Calculated properties

| Compound | Symmetry | System | Theory | Result |
|---|---|---|---|---|
| Au2 Ba1 O16 S4 | C2/m, #12 | - | r²SCAN | modulus of elasticity in shear 13.6 GPa; elastic modulus 32.7 GPa; Poisson ratio (ν) 0.20; D_calc 4.01 g/cm³; K 10.6 GPa; A_U 4.6 |
| Cd1 Cl8 In3 Na3 | R-3m, #166 | - | r2SCAN+rVV10 | Bader partial charge averaged over Na sites 0.88 e; Bader partial charge averaged over Cd sites 1.21 e; Bader partial charge averaged over In sites 0.78 e; Bader partial charge averaged over Cl sites -0.78 e |
| Ga5 Pd1 Sc3 | P-62m, #189 | - | r²SCAN | formation enthalpy -0.79 eV/atom |
| Au | Fm-3m | - | r²SCAN | colour parameter L* 80; redness (a*) 22; colour coordinate b* 16; chroma C* 27 |
| Cd1 F8 Hg2 | P-1, #2 | - | r2SCAN+rVV10 | electron effective mass m* 3.90 mₑ |
| Nd1 P2 Ru2 | I4/mmm, #139 | - | r²SCAN | modulus of elasticity in shear 69.3 GPa; elastic modulus 171 GPa; Poisson ratio (ν) 0.23; D_calc 8.03 g/cm³; K 70.5 GPa; A_U 3.8 |
| B1 Rb1 Se3 | P21/c, #14 | chlorine atom occupying a selenium lattice site (ClSe), Wyckoff position 4e (0.04, 0.69, 0.86), at the chemical potential limit most favorable to the defect | r2SCAN+rVV10 with HSE06 band edges | formation energy ΔE_f with the Fermi level at the center of the bandgap 1.40 eV |
| Rb2Ba2US6 | C2/m | - | r2SCAN+rVV10 | computed lowest direct bandgap 1.23 eV; computed E_g (with SOC) 1.07 eV |
| Hf1 Pt4 Sb4 Zr2 | I-42m, #121 | - | r²SCAN | rms displacement of Hf along c at 298 K 0.065 Å; rms displacement of Hf perpendicular to c at 298 K 0.065 Å; rms displacement of Zr along c at 298 K 0.066 Å; rms displacement of Zr perpendicular to c at 298 K 0.065 Å; rms displacement of Pt along c at 298 K 0.071 Å; rms displacement of Pt perpendicular to c at 298 K 0.070 Å |
| Cu1 Se3 Sn1 Y1 | P21/m, #11 | T = 300 K | r²SCAN | lattice thermal conductivity along the a axis within a single 100 nm grain 1.2 W/(m·K); b-axis lattice thermal conductivity of a single 100 nm grain 1.0 W/(m·K); lattice thermal conductivity κ_L of an individual 100 nm crystallite along the c axis 0.67 W/(m·K) |
| Ag1 O3 P1 | Pnma, #62 | - | r²SCAN | number of electrons in occupied 4d states per Ag atom 9.9; occupied Ag 4d band center relative to the valence band maximum -1.85 eV; number of electrons in occupied 3p states per P atom 1.1; occupied P 3p band center relative to the valence band maximum -6.75 eV; number of electrons in occupied 2p states per O atom 4.9; occupied O 2p band center relative to the valence band maximum -4.36 eV |
| As4 Cu3 La2 Rh1 | P-4m2, #115 | - | r²SCAN | average volume per atom 18.4 Å³/atom |
| Cl2 Cr1 O2 V1 | Pmm2, #25 | - | r2SCAN+U+rVV10 shifted to the HSE06 gap | long-wavelength refractive index 2.01; electronic contribution to the dielectric constant 4.04; index of refraction at 589 nm 2.07; long-wavelength Δn 0.088; birefringence Δn at 589 nm 0.099; ν_d 22 |
| Ni2 Sb1 Sc5 | I4/mcm, #140 | - | r²SCAN | average volume per atom 19.8 Å³/atom |
| Ag4 Mn1 S8 Y3 | C2/m, #12 | - | r²SCAN | E_hull 55 meV atom⁻¹; cohesive energy of the solid 4.44 eV/atom; D_calc 5.00 g/cm³ |
| Ba6 Cl3 P2 Rh1 | C2/m, #12 | - | r2SCAN+rVV10 | V_zz at the Rh nucleus 0.22 ×10²¹ V/m²; EFG asymmetry (Rh) 0.81; V_zz at the P nucleus 1.62 ×10²¹ V/m²; EFG asymmetry (P) 0.01 |